Compound  Space group  System  Theory  Remark  Result
monoclinic Nd4N2Se3  #15  -  r2SCAN meta-GGA  -  ratio of bulk to shear moduli (K/G) 2.03; longitudinal speed of sound 4.27 km/s; shear wave velocity 2.33 km/s; Debye velocity 2.60 km/s; Debye temperature TD 267 K; glass limit of κ_lat 0.59 W/mK
tetragonal ordered Ba0.5Sr1.5Zn  #99  -  SevenNet-0 (machine-learned potential)  -  frequency of the lowest Γ-point optical mode (negative values denote imaginary frequencies) 24.24 1/cm
monoclinic Ca2Pd6Ge  #12  -  r2SCAN meta-GGA  metallic, and in good metals electrons carry most of the heat  ratio of bulk to shear moduli (K/G) 3.13; longitudinal speed of sound 4.45 km/s; shear wave velocity 2.11 km/s; Debye velocity 2.37 km/s; Debye temperature TD 270 K; glass limit of κ_lat 0.70 W/mK
Pt5SiSb  P4/mmm  -  r2SCAN meta-GGA  -  imaginary part of the interband dielectric function at 3 eV 18; imaginary part of the interband dielectric function at 5 eV 8.1
tetragonal RbAg5Se3  #125  -  r2SCAN meta-GGA  -  mean net atomic charge of Rb from Bader analysis 0.82 e; mean net atomic charge of Ag from Bader analysis 0.26 e; mean net atomic charge of Se from Bader analysis -0.71 e
(100) inverse perovskite Sr3SnO surface  -  SrSn termination above Sr2O and, on the other side, Sr2O termination above SrSn  r²SCAN+rVV10  -  mean E_surf 0.98 J/m²; mean direction-averaged surface stress (tensile positive) 0.9 N/m
BaCaMgSbP  Cmc21  electrons  HSE06 + spin-orbit coupling  -  maximum power factor per unit relaxation time (PF/τ) at 300 K 3.9 ×10¹⁰ W/(m K² s); maximum power factor per unit relaxation time (PF/τ) at 600 K 10 ×10¹⁰ W/(m K² s); maximum power factor per unit relaxation time (PF/τ) at 900 K 17 ×10¹⁰ W/(m K² s)
triclinic C26H18Cl6N2O2  #2  -  r²SCAN+rVV10  -  closest C–H contact distance 1.08 Å; closest C–N contact distance 1.31 Å; closest C–O contact distance 1.36 Å; shortest C–C bond length 1.37 Å; closest C–Cl contact distance 1.77 Å
PdNiGa  P4/nmm  Fe substituting for Pd, 1 in 8  r2SCAN meta-GGA  -  length of lattice vector a 3.542 Å; lattice parameter c 6.381 Å; doped-site bond distance d_avg, averaged over the 13 nearest neighbours 2.821 Å; relative change in volume per atom -0.137 %
monoclinic BiRuS  #14  -  r2SCAN meta-GGA  -  εs 36.1
monoclinic Cu2MgSiSe3S  #8  nitrogen on the selenium site, site 4b at 0.12 0.23 0.74  r²SCAN with HSE06 band edges  further charges may be stable  E_ZPL (electron capture, initial charge 0) 1.70 eV; lattice relaxation energy for electron capture by the 0 charge state 0.13 eV; mean phonon energy ħω for electron capture at q = 0 48 meV; configuration-coordinate crossing-point barrier for electron capture by the 0 charge state 4.64 eV; Eem (radiative e⁻ capture, initial charge 0) 1.57 eV; emission FWHM at 300 K for electron capture in charge state 0 0.22 eV
orthorhombic YMoB4  #55  -  r2SCAN meta-GGA  -  electron effective mass along a 0.46 m0; electron effective mass me* along the c direction 0.52 m0; me* along b 0.85 m0
Y3IrAl3Sn2  P-62m  -  r2SCAN meta-GGA  -  DOS(EF) 0.24 per eV per atom
rhombohedral Ni2PdCu3P6  #148  -  HSE06 hybrid DFT  -  calculated band gap 0.00 eV
orthorhombic Ca2SiO4 (100)/orthorhombic CaCl2 (010) interface  -  -  r²SCAN+rVV10  -  W_sep 1.02 J/m²; shortest interatomic distance across the interface 2.26 Å; interface dipole Δ -2.43 eV
tetragonal ZrFeNiSi2  #119  -  r2SCAN meta-GGA  -  magnetic ordering temperature in the mean-field approximation 184 K; Weiss temperature -307 K; bandwidth of the spin-wave dispersion 126 meV; maximum spin wave speed c_max 62 km/s
tetragonal Ti2Ir9Zn  #123  -  r2SCAN meta-GGA  -  Drude plasma frequency 5.01 eV; r.m.s. Fermi speed 3.66 ×10⁵ m/s; ρλ 8.22 ×10⁻¹⁶ Ω m²; min. plasma freq. 4.27 eV; maximum plasma frequency 5.34 eV; ρλ along the most favorable axis 7.31 ×10⁻¹⁶ Ω m²
tetragonal Pt6InAs  #123  -  r2SCAN meta-GGA  -  real part of the dielectric function at 633 nm 3.3; imaginary part of the dielectric function at 633 nm 33
monoclinic SrAuO2  #12  phosphorus on the oxygen site (4-fold site), 1 in 12  DD-RSH-CAM  -  calculated maximum bandgap in the neighbourhood of the Fermi energy 1.842 eV; calculated energy gap between occupied and unoccupied states 1.842 eV; net spin magnetic moment per cell 1 Bohr magnetons; max. atomic spin moment ms 0.398 Bohr magnetons
monoclinic Pd3Au2Al2  #12  -  r2SCAN meta-GGA  -  ⟨ε2^inter⟩ (800–2500 nm) 29
monoclinic CuCdAuSiTe4  #7  -  r²SCAN+rVV10  -  highest principal lattice thermal conductivity (LTC) at 300 K from an r2SCAN phonon BTE calculation 0.54 W/mK
AlNbO4  Cmmm  on the lattice of TiNbO4  MACE-MPA-0 (machine-learned potential)  -  frequency of the lowest Γ-point optical mode (negative values denote imaginary frequencies) 60.50 1/cm
trigonal TlYGeBr6  #149  -  r²SCAN+rVV10 shifted to the HSE06 gap  -  no(589 nm) 2.18; nc(589 nm) 2.14
Zr2MoB6  P6/mmm  -  r2SCAN meta-GGA  -  principal component of the electric field gradient at the zirconium site 3.86 ×10²¹ V/m²; ηQ(Zr) 0.00; modulus of the zirconium nuclear quadrupole coupling e²Qq/h 16.4 MHz; highest ν_NQR(Zr) 4.92 MHz; principal component of the electric field gradient at the molybdenum site 2.05 ×10²¹ V/m²; ηQ(Mo) 0.00
HfTiAl  P63/mmc  (10-13) surface  r2SCAN meta-GGA  -  workfunction 3.84 eV
film of orthorhombic MgTi2O5 (001) on c-BN (110)  -  -  r²SCAN+rVV10 with HSE06 band edges  -  hole barrier from the film into the substrate -1.93 eV; electron barrier from the substrate into the film -3.28 eV
tetragonal Ti5Mo4Al  #123  -  GGA-PBEsol  -  frequency of the lowest Γ-point optical mode (negative values denote imaginary frequencies) 20.32 1/cm
orthorhombic SnZn3Se2Te2  #38  -  vdW-DF3-opt1  -  volume 27.0 A^3/atom
cubic CdO  #216  temperature: 300  Boltzmann equation in PET-MAD, on a structure that the potential relaxed and DFT didn't  -  wave-like tunneling fraction of κL at 300 K from the Boltzmann transport equation with a machine learning potential 1.86 %; proportion of heat-carrying phonon scattering due to 4-phonon interactions at 300 K (Peierls-Boltzmann equation, machine-learning force field) 18.9 %; phonon mean free path at which the normalized cumulative κL reaches 0.5 (BTE with an MLFF, T = 300 K) 29.4 nm; a-axis lattice thermal conductivity at 300 K (BTE, machine-learned potential) 14.45 W/mK; lattice contribution to the thermal conductivity along b at 300 K (Boltzmann transport, ML interatomic potential) 14.45 W/mK; κL,c(300 K) from MLIP + phonon BTE 14.45 W/mK
orthorhombic AlSnO(BO3)  #62  -  r2SCAN meta-GGA  -  vibrational free energy at 50 K 95 meV atom⁻¹; vibrational free energy at 100 K 94 meV atom⁻¹; vibrational free energy at 200 K 87 meV atom⁻¹; vibrational free energy at 298 K 75 meV atom⁻¹; vibrational free energy at 600 K 7 meV atom⁻¹; vibrational free energy at 1000 K -135 meV atom⁻¹
monoclinic HgAu2S2  #12  -  r²SCAN+rVV10  -  χ (monolayer) 2.86 eV; vertical distance between the top and bottom atoms of a layer 2.80 Å; centre-to-centre layer separation in the crystal 2.80 Å; minimum interlayer atom–atom distance 3.43 Å
AgHg2InTe4  I-42m  -  r²SCAN+rVV10  -  B0 44 GPa